Calculated properties

[PET-OMat-S (machine-learned potential)] gallium aluminum nitride (Ga₂AlN₃) (Immm): volume of the unit cell (Z = 2) = 111.9 Å³
[RPBE] rubidium cadmium mercury fluoride (Rb₂CdHgF₆) (Fm3̄m): unit cell volume = 780.3 Å³, number of atoms in the cell = 40, volume per atom = 19.51 Å³
[PET-OMat-S (machine-learned potential)] intermetallic Ni₂CuIn (I4/mmm): volume of the conventional unit cell = 106.3 Å³, number of formula units Z = 2
[MACE-MPA-0 (machine-learned potential)] wurtzite AlSb: unit cell volume = 119.8 Å³, number of formula units Z = 2
[r2SCAN meta-GGA] Ag₃SbS₄ (Cc): conventional cell volume = 734.7 Å³, number of formula units Z = 4, volume per atom = 22.96 Å³
[MACE-MPA-0 (machine-learned potential)] W2RuPt (Pmmm): unit-cell volume = 61.42 Å³, number of atoms in the cell = 4
[rev-vdW-DF2] tin fluoride (SnF₂) (C2/c): volume of the conventional unit cell (12 atoms) = 213.6 Å³
[DFT-LDA] Y3SbBi2 (P-3m1): unit cell volume (Z = 1) = 173.4 Å³, volume per atom = 28.90 Å³
[r2SCAN meta-GGA] intermetallic AuSn₂ (C2/c): volume of the unit cell (Z = 4) = 286.5 Å³
[r2SCAN meta-GGA] lithium cobalt germanide (LiCo₂Ge) (Fm3̄m): volume of the unit cell = 172.3 Å³, number of formula units Z = 4, volume per atom = 10.77 Å³
[DFT (PBEsol)] lithium lead silicide (LiPbSi) (P6₃/mmc): unit cell volume (Z = 2) = 124.0 Å³
[r2SCAN+U] Ti2WO6 (Pmn21): cell volume (18 atoms) = 195.3 Å³
[DFT (PBE)] Ru₄Ge₃Sn (R3): volume of the unit cell (hexagonal axes, 24 atoms) = 375.2 Å³
[PET-MAD-S 1.6 (machine-learned potential)] intermetallic MoRu (P6̄m2): volume of the conventional unit cell = 29.23 Å³, number of formula units Z = 1
[PET-OMAD-S (machine-learned potential)] Sc₃AlAsS₃ (Immm): volume of the conventional unit cell = 284.6 Å³, number of atoms in the cell = 16, volume per atom = 17.79 Å³
[HSE06 hybrid DFT] tin zinc sulfide (SnZnS₂) (R3̄m): conventional cell volume (hexagonal axes, Z = 3) = 244.0 Å³